Calculated properties

At the HSE06 hybrid DFT level, Dion–Jacobson RbLaTa2O7 shows a unit cell volume of 169.5 Å³ and a number of formula units Z of 1.
At the GGA-PBEsol level, tetragonal ordered Hf0.25Zr0.75SiO [I4mm, No. 107] shows a volume of the unit cell of 310.3 Å³ and a number of atoms in the cell of 24.
According to rev-vdW-DF2, orthorhombic potassium platinum telluride (K2PtTe2) [Immm, No. 71] has a volume of the conventional unit cell of 320.1 Å³, a number of atoms in the cell of 10 and a volume per atom of 32.01 Å³.
According to PET-MAD-S 1.6 (machine-learned potential), Cu2ZnGeS4 [Ama2] has a unit-cell volume (Z = 4) of 604.3 Å³.
At the PET-OMat-S (machine-learned potential) level, BiRuFe2O6 [R3] shows a unit-cell volume (hexagonal axes, Z = 3) of 359.1 Å³.
At the SevenNet-l3i5 (machine-learned potential) level, cubic indium scandium oxide (InScO3) [Pm-3m, No. 221] shows a volume of the unit cell of 67.32 Å³ and a number of atoms in the cell of 5.
At the r2SCAN meta-GGA level, tetragonal AgO shows a volume of the conventional unit cell (Z = 16) of 430.4 Å³.
According to r2SCAN+rVV10, RbMgInAs2 [C2/m] has a conventional cell volume of 609.0 Å³, a number of formula units Z of 4 and a volume per atom of 30.45 Å³.
According to GGA-PBEsol, stishovite (SiO2) [P42/mnm] has a volume of the unit cell of 47.19 Å³ and a number of atoms in the cell of 6.
According to r2SCAN meta-GGA, lime (CaO) has a unit-cell volume of 111.1 Å³ and a number of atoms in the cell of 8.
According to r2SCAN0, tetragonal lithium yttrium fluoride (LiYF4) [P4/nbm, No. 125] has a volume of the unit cell (Z = 2) of 138.6 Å³.
At the r2SCAN meta-GGA level, orthorhombic perovskite BaCeO3 [Pnma, No. 62] shows a volume of the unit cell (20 atoms) of 343.0 Å³.
At the HSE06 hybrid DFT level, trigonal Sr4Sn12GeO15 [P3, No. 143] shows a volume of the unit cell of 639.7 Å³, a number of atoms in the cell of 32 and a volume per atom of 19.99 Å³.
At the HISS level, hexagonal silver platinum gallium silicide (Ag4Pt2GaSi) [P-6m2, No. 187] shows a unit cell volume of 138.7 Å³ and a number of formula units Z of 1.
At the r2SCAN+rVV10 level, monoclinic potassium cerium protactinium selenide (K2CePaSe4) [P2/m, No. 10] shows a cell volume V of 243.0 Å³ and a number of atoms in the cell of 8.
At the r2SCAN meta-GGA level, rhombohedral cesium gallium sulfide (CsGaS2) [R-3m, No. 166] shows a conventional cell volume (hexagonal axes) of 287.6 Å³ and a number of atoms in the cell of 12.
At the rSCAN level, cubic AuZn2 intermetallic [Fm-3m, No. 225] shows a unit cell volume (12 atoms) of 217.8 Å³ and a volume per atom of 18.15 Å³.
According to r2SCAN+U+rVV10, FeO3 [C2/m] has a unit-cell volume of 215.5 Å³, a number of formula units Z of 4 and a volume per atom of 13.47 Å³.
According to r2SCAN0, orthorhombic Ca2BiO2(AsO4) [Cmc2_1, No. 36] has a cell volume (Z = 4) of 581.6 Å³.
According to GGA-PBEsol, La4AlPt3Ge4 [C2] has a volume of the conventional unit cell of 542.7 Å³ and a number of atoms in the cell of 24.
According to HSE06 hybrid DFT, orthorhombic TaCu intermetallic [Cmcm, No. 63] has a cell volume V of 120.2 Å³ and a number of atoms in the cell of 8.
According to BLYP, vacancy-ordered double perovskite Rb2TiCl6 has a conventional cell volume (Z = 4) of 1146 Å³ and a volume per atom of 31.83 Å³.
At the r2SCAN meta-GGA level, orthorhombic Sc2Zn5Ga intermetallic [Amm2, No. 38] shows a volume of the unit cell (Z = 2) of 259.7 Å³ and a volume per atom of 16.23 Å³.
At the HSE06+D3 level, InTeCl [Pnma] shows a unit cell volume (12 atoms) of 377.6 Å³.